DFT results

HSE06 + SOC run on SbSe2 (C2/m) finished: electron effective mass along the lightest direction = 0.21 m_e, m_e* (heaviest direction) = 1.0 m_e, electron effective mass m_n* (density of states) = 1.0 m_e, N_c at 300 K = 2.7e+19 cm^-3, m_h* = 0.30 m_e, smallest eigenvalue of the hole effective mass tensor = 0.18 m_e